Calculated properties

YCrAl₅ [P4/mmm]
functional: DFT-r2SCAN
intensity reflection coefficient at 450 nm: 52 %
intensity reflection coefficient at 550 nm: 51 %
intensity reflection coefficient at 633 nm: 52 %
intensity reflection coefficient at 650 nm: 53 %